DFT results

When C19H14O2S3 (P-1, triclinic) is calculated with r2SCAN+rVV10 shifted to the HSE06 gap, the calculated onset–gap separation (E_onset − E_gap) is 0.01 eV, the direct absorption onset at α = 10 μm⁻¹ is 2.71 eV, the α at 589 nm (direct transitions only) is 0.00 per μm and the ideal solar conversion efficiency of a 0.5 micron thick PV cell without phonon-assisted absorption is 8.8 %.
When Bi2S6SnSr (R3, rhombohedral) is calculated with r2SCAN+rVV10 shifted to the HSE06 gap, the calculated onset–gap separation (E_onset − E_gap) is 0.42 eV, the direct absorption onset at α = 10 μm⁻¹ is 2.31 eV, the α at 589 nm (direct transitions only) is 0.00 per μm and the ideal solar conversion efficiency of a 0.5 micron thick PV cell without phonon-assisted absorption is 15.0 %.
When Ba3MgO9Ru2 (P63/mmc, hexagonal) is calculated with r2SCAN shifted to the HSE06 gap, the calculated onset–gap separation (E_onset − E_gap) is 0.11 eV, the direct absorption onset at α = 10 μm⁻¹ is 2.96 eV, the α at 589 nm (direct transitions only) is 0.00 per μm and the ideal solar conversion efficiency of a 0.5 micron thick PV cell without phonon-assisted absorption is 7.3 %.
When CdFeK2O4 (I-4, tetragonal) is calculated with r2SCAN+U shifted to the HSE06 gap, the calculated onset–gap separation (E_onset − E_gap) is 0.05 eV, the direct absorption onset at α = 10 μm⁻¹ is 2.79 eV, the α at 589 nm (direct transitions only) is 0.00 per μm and the ideal solar conversion efficiency of a 0.5 micron thick PV cell without phonon-assisted absorption is 9.5 %.